Computed values

Calculations on tetragonal TiPd4 (I4/m) with PBEsol+DMFT yield a γ of 12.605 mJ/(mol K²).
With r²SCAN, we obtain for monoclinic Pd8SiAs2 (C2/m) an energy above the hull (EAH) of 21 meV atom⁻¹, a cohesive energy per atom of 4.37 eV atom⁻¹, a density of states at the Fermi level of 0.35 per eV per atom, a bare linear specific-heat coefficient γ_b of 9.1 mJ/(mol K²) and a density ρ of 10.33 g/cm^3.
Calculations on RuIrO4 (I41md) with r²SCAN yield an energy above the hull (EAH) of 0.0 meV atom⁻¹, a cohesive energy per atom of 5.21 eV atom⁻¹, a density of states at the Fermi level of 0.23 per eV per atom, a bare linear specific-heat coefficient γ_b of 3.18 mJ/(mol K²), a density ρ of 9.38 g/cm^3 and a formation energy with SOC of -1.101 eV atom⁻¹.
Calculations on triclinic Y2Co(SO4)2(TeO3)2 (P-1) with r²SCAN+U yield a heat capacity C_v at 50 K of 71 J/(mol K), a heat capacity C_v at 100 K of 174 J/(mol K), a heat capacity C_v at 200 K of 298 J/(mol K), a heat capacity C_v at 298 K of 370 J/(mol K), a heat capacity C_v at 600 K of 464 J/(mol K) and a heat capacity C_v at 1000 K of 500 J/(mol K).
With r²SCAN, we obtain for Ga4PAs2Sb (Pmm2) an α_V/3 (300 K) of 6.271 ppm/K, a mode-averaged Grüneisen parameter at T = 300 K of 0.805, a constant-pressure heat capacity (Cp) at 300 K of 185.04 J/(mol K) and an entropy at 298.15 K of 255.68 J/(mol K).
With PBEsol+DMFT, we obtain for tetragonal Ni6SiGa (P4/mmm) a γ of 31.288 mJ/(mol K²).
Calculations on TiTe2 (Fd-3m) with PET-OMAD-S (machine-learned potential) yield a lowest zone-center optical phonon frequency (negative if imaginary) of 71.42 cm^-1, an α_V/3 (300 K) of 14.97 ppm/K, a mode-averaged Grüneisen parameter at T = 300 K of 1.249, a constant-pressure heat capacity (Cp) at 300 K of 73.20 J/(mol K) and an entropy at 298.15 K of 121.14 J/(mol K).
With r²SCAN, we obtain for tetragonal WCr3Ni12 (P4/mmm) an energy above the hull (EAH) of 36 meV atom⁻¹, a cohesive energy per atom of 4.62 eV atom⁻¹, a density of states at the Fermi level of 0.82 per eV per atom, a bare linear specific-heat coefficient γ_b of 31.0 mJ/(mol K²), a density ρ of 9.66 g/cm^3 and a formation energy with SOC of 0.017 eV atom⁻¹.